crystal	space group	theory	result
AlCu	Pm-3m	PBEsol	volume of the unit cell 26.28 Å³; number of formula units Z 1; volume per atom 13.14 Å³
KLaNBr	R3m	PBEsol	volume of the unit cell (hexagonal axes, Z = 3) 295.8 Å³; volume per atom 24.65 Å³
Mg2CuAl	P6_3/mmc, no. 194	r2SCAN	volume of the unit cell (8 atoms) 138.6 Å³
UNpWB6	Pbam, no. 55	r2SCAN	volume of the unit cell (Z = 4) 391.3 Å³
NaBeAs	P6_3/mmc, no. 194	r2SCAN	volume of the unit cell (Z = 2) 112.0 Å³; volume per atom 18.67 Å³
ScAlBN3	P3m1, no. 156	PET-OMat-S (machine-learned potential)	volume of the unit cell 125.1 Å³; number of formula units Z 2
Ti2SnO6	C222	PET-OMAD-S (machine-learned potential)	volume of the unit cell 374.4 Å³; number of atoms in the cell 18
NbIr2	I4/mmm, no. 139	vdW-DF3-opt1	volume of the unit cell 94.00 Å³; number of atoms in the cell 6
K3CeBi2Se6	C2/m, no. 12	r²SCAN+rVV10	volume of the unit cell 728.4 Å³; number of atoms in the cell 24
TiZr3SSe7	P3m1	rVV10	volume of the unit cell 297.4 Å³; number of formula units Z 1
Sn4S5Te2Se	Cm	r2SCAN	volume of the unit cell 645.5 Å³; number of formula units Z 2
Lu2Mn12P7	P-6, no. 174	r2SCAN	volume of the unit cell (Z = 1) 288.5 Å³
In2Al2As3P	R3m, no. 160	GFN1-xTB (tight binding)	volume of the unit cell (hexagonal axes) 572.6 Å³; number of atoms in the cell 24
δ-NaAsSe2	-	vdW-DF2	volume of the unit cell (Z = 16) 1855 Å³; volume per atom 28.98 Å³
MgHg2ZnTe4	R3m, no. 160	HSE06	volume of the unit cell (hexagonal axes) 799.6 Å³; number of atoms in the cell 24
Co3NiGeSi3	R3	PET-OMat-S (machine-learned potential)	volume of the unit cell (hexagonal axes, 24 atoms) 272.8 Å³
YNiC2	Amm2, no. 38	LAK	volume of the unit cell 99.92 Å³; number of atoms in the cell 8
RhCu2Al	P4mm, no. 99	r²SCAN+rVV10	volume of the unit cell 49.67 Å³; number of formula units Z 1
CaAgO2	C2/m, no. 12	LDA	volume of the unit cell (16 atoms) 201.4 Å³; volume per atom 12.59 Å³
BaSr2CoF8	P2/m, no. 10	r²SCAN+U	volume of the unit cell 187.9 Å³; number of formula units Z 1
CaFeOS	Cmc2_1, no. 36	revTPSS	volume of the unit cell 270.6 Å³; number of atoms in the cell 16; volume per atom 16.91 Å³
TiIrRhPt	Pmmm, no. 47	r²SCAN+SOC	volume of the unit cell (4 atoms) 57.36 Å³
In3AlB8	P6/mmm, no. 191	r2SCAN	volume of the unit cell 137.9 Å³; number of atoms in the cell 12
L12 lanthanum tristannide	-	r2SCAN	volume of the unit cell 110.6 Å³; number of formula units Z 1
La2ZrN3	P-3m1	r2SCAN	volume of the unit cell (6 atoms) 95.04 Å³
SnVO(PO4)	P-1, no. 2	r²SCAN+U	volume of the unit cell (16 atoms) 202.6 Å³
Ta2Ga	I4/mmm, no. 139	PET-OMAD-S (machine-learned potential)	volume of the unit cell 100.9 Å³; number of atoms in the cell 6
Sn3Hf3C4Ge2	Pmm2	BEEF-vdW	volume of the unit cell 241.0 Å³; number of formula units Z 1
Ca2FePdH6	P4/mmm, no. 123	r2SCAN	volume of the unit cell (Z = 1) 94.40 Å³
BaAuInGe2	I4mm, no. 107	HSEsol+SOC	volume of the unit cell 236.6 Å³; number of formula units Z 2
CaHgAl2Br8	R-3, no. 148	r²SCAN+rVV10	volume of the unit cell (hexagonal axes) 1139 Å³; number of formula units Z 3; volume per atom 31.64 Å³
FePt6Ni	P4/mmm, no. 123	SevenNet-l3i5 (machine-learned potential)	volume of the unit cell 116.6 Å³; number of formula units Z 1; volume per atom 14.57 Å³